DFT results

When Mg4Ag3Ga4 in C2/m is calculated with r²SCAN, the L* is 89, the CIE 1976 a* coordinate is -1, the colour coordinate b* is 0.00 and the CIELAB chroma is 1.
We ran r²SCAN on Ba4Sr2Ca3 in C2/m (remark: metallic, and in good metals electrons carry most of the heat) and found that its K/μ is 1.73, its longitudinal elastic wave velocity (v_l) is 2.60 km s⁻¹, its speed of sound (transverse waves) is 1.48 km s⁻¹, its average sound velocity is 1.65 km s⁻¹, its Debye characteristic temperature is 128 K and its minimum lattice thermal conductivity κ_min is 0.21 W/m·K.
We ran r²SCAN on Sc3HfZn2 in P4/mmm and found that its maximum ρλ over the transport axes is 31.6 ×10⁻¹⁶ Ω m².
We ran r2SCAN+rVV10 on VTeI in P21/m and found that its nearest-neighbour V–Te distance is 2.63 Å and its nearest-neighbour V–I distance is 2.85 Å.
We ran PBEsol+DMFT at 600 K with a fixed double counting on YFe2Ge2 in I4/mmm (double counting: fixed, bands: pbesol, kelvin: 600) and found that its magnetic-ion contribution to the states at the poorer edge of the DMFT gap (0 if there is no gap or a wide band sets it) is 0.00 %.
When Co2Rh4Pt3 in C2/m is calculated with r²SCAN, the maximum ρλ over the transport axes is 11.5 ×10⁻¹⁶ Ω m² and the transport spin polarization is -2 %.
We ran GGA-PBEsol on Pb4SnS2Se3 in R-3m (-2% biaxial strain in the (0001) plane) and found that its average volume per atom is 26 Å³ per atom.
We ran GGA-PBEsol on PtPd3 in Pm-3m (on the lattice of PtNi3) (remark: without LO-TO splitting) and found that its highest optical phonon frequency at Γ is 366 cm⁻¹.
When Bi2NiScO6 in Pc is calculated with r2SCAN+U shifted to the HSE06 gap, the computed absorption threshold measured from the band-gap energy is 0.02 eV, the direct optical absorption onset E_onset at 10 μm⁻¹ is 1.13 eV, the direct-transition absorption coefficient α(589 nm) is 19 per μm and the photovoltaic efficiency limit of a 0.5 μm film from direct optical transitions is 31.1 %.
We ran r²SCAN on a neutral missing N atom (v_{N}) in Hf4NiN2 in Cmcm and found that its net magnetic moment of the vacancy supercell relative to the pristine supercell is 0.00 Bohr magnetons.
When TiRh2Cu in P4/mmm is calculated with r²SCAN, the average formation energy E_f for a vacancy set is 2.04 eV.
When LaY3Cu2 in P4/mmm is calculated with r²SCAN, the number of electrons in occupied 3d states per Cu atom is 9.7 and the copper 3d band centre (filled states only, Fermi level at zero) is -3.19 eV.
We ran HSE06 with spin-orbit coupling on CuHgGaTe3 in Cm and found that its difference between the minimum direct gap and the fundamental gap (HSE06+SOC) is 0.00 eV.
We ran r²SCAN on Ti2NiGa in P4/mmm and found that its average volume of titanium atoms by Bader partitioning is 11.0 Å3, its average volume of nickel atoms by Bader partitioning is 16.6 Å3 and its average volume of gallium atoms by Bader partitioning is 19.1 Å3.
When FrFeF6 in R-3m is calculated with r2SCAN+U, the number of electrons in occupied 3d states per Fe atom is 5.4, the centre of gravity of the occupied Fe 3d states with respect to the top of the valence band is -5.05 eV, the number of electrons in occupied 2p states per F atom is 5.5 and the centre of gravity of the occupied F 2p states with respect to the top of the valence band is -1.53 eV.
When Rh(001) on top of lithium niobate-type LiTaO3(10−10) is calculated with r2SCAN+rVV10, the interface spacing is 1.67 Å.
We ran r²SCAN on AlZr3Si2S3 in Pmmn and found that its density ρ is 4.79 g/cm3, its formation energy with respect to competing phases is 27 meV atom⁻¹, its cohesive energy E_c is 5.62 eV atom⁻¹ and its electronic density of states at the Fermi level N(E_F) is 0.19 per eV per atom.
When Sr2Pd6SnAs in R-3m is calculated with r²SCAN, the DOS at the Fermi level is 0.42 per eV per atom.
We ran HSE06 with spin–orbit coupling on electrons in Hf3ZrS8 in R-3m and found that its Seebeck coefficient at 900 K and a carrier concentration of 1e+18 cm⁻³ is -687 μV K⁻¹, its Seebeck coefficient at 900 K and a carrier concentration of 1e+19 cm⁻³ is -489 μV K⁻¹, its Seebeck coefficient at 900 K and a carrier concentration of 1e+20 cm⁻³ is -295 μV K⁻¹ and its Seebeck coefficient at 900 K and a carrier concentration of 1e+21 cm⁻³ is -123 μV K⁻¹.
We ran r2SCAN+rVV10 on KSrBr3 in R-3 and found that its shear modulus G is 5 GPa and its elastic modulus (E) is 13 GPa.
We ran r2SCAN+rVV10 on CsTlVS3 in P-1 and found that its number of electrons in occupied 5p states per Cs atom is 6.0, its centre of gravity of the occupied Cs 5p states with respect to the top of the valence band is -8.65 eV, its number of electrons in occupied 6s states per Tl atom is 1.9, its centre of gravity of the occupied Tl 6s states with respect to the top of the valence band is -4.82 eV, its number of electrons in occupied 6p states per Tl atom is 1.0 and its number of electrons in occupied 3d states per V atom is 3.8.
We ran r2SCAN+rVV10 on Ba8RhPd2 in C2/m and found that its density ρ is 4.51 g/cm3.
We ran GGA-PBEsol on a (010)-cut slab of Sc6Au5Ag (about 7 Å thick ({110} on the underlying cubic axes), with Pd for the outermost Au) and found that its WF is 3.5 eV.
We ran WC on BaAgN2 in P4/mmm (on the lattice of BaAgO2) and found that its computed band gap is 0.0 eV.
When LiCd2InS4 in I-42m is calculated with r²SCAN, the m* of holes parallel to the (001) plane is 1.0 m0 and the hole effective mass along the c axis is 1.0 m0.
When C15H10BrFO in P-1 is calculated with r2SCAN+rVV10, the E_hull is 232 meV atom⁻¹, the cohesive energy E_c is 5.25 eV atom⁻¹ and the density ρ is 1.75 g/cm3.
When As on Se's site in BiAl2Se4 in P4/nnc is calculated with HSE, the charge-state transition level (+1/0) referenced to the VBM is 0.65 eV, the donor ionization energy (+1/0) is 2.37 eV, the acceptor ionization energy (0/-1) is 0.84 eV and the charge-state transition level (0/-1) under the CBM is 2.18 eV.
When Dy3AlS6 in Cmc21 is calculated with HSE06+D3 (remark: 4f levels left out), the computed smallest direct gap is 3.11 eV.
When a film of fcc Al(110) on perovskite NdScO3(100) is calculated with r2SCAN+rVV10 (remark: this method failed a lab check: work of separation), the interfacial work of separation is 1.72 J/m^2.
When the (1 0 1) face of Rb2O2 in Immm (top layer Rb, then 2 O, from the bulk band edges) is calculated with HSE (remark: The ionisation energy lies outside the usual range, so it may be wrong), the surface ionization potential is 2.6 eV.
When Mn3Zn in P4/mmm is calculated with r²SCAN, the relative change in magnetic moment per unit volumetric strain, (dM/M)/(dV/V) is 0.59 and the bulk modulus under hydrostatic loading is 85.2 GPa.
When Ba2NbS4 in I4/mmm is calculated with r2SCAN+rVV10, the average volume per atom is 26 Å³ per atom.